Simulation summary

When Ga2Al2S2TeSe3 (P1) is calculated with HSE06 (remark: doubtful: it includes the strain energy of another functional's geometry), the mixing energy relative to GaAlSSe2 and GaAlSTe2 in the Cc structure is 4.061 meV per atom.